Computed values

r²SCAN+rVV10 with HSE06 band edges run on 1L-WTe₂/1L-PtTeSe (remark: this method failed a lab check: barrier for holes) finished: VBO (PtTeSe − WTe₂) = -0.666 eV